With r2SCAN+U, we obtain for V9O22 (P-1, No. 2) a volume of the conventional unit cell of 1524 Å³ and a number of formula units Z of 4.
With BEEF-vdW, we obtain for CsBa2SnS4Cl (P21/c, No. 14) a volume of the conventional unit cell (36 atoms) of 1179 Å³.
With DFT (PBE), we obtain for Ta3VO10 (Amm2, No. 38) a volume of the conventional unit cell (28 atoms) of 470.1 Å³.
Calculations on Ir4Co (I4/m, No. 87) with DFT (r2SCAN) yield a volume of the conventional unit cell of 136.5 Å³ and a number of formula units Z of 2.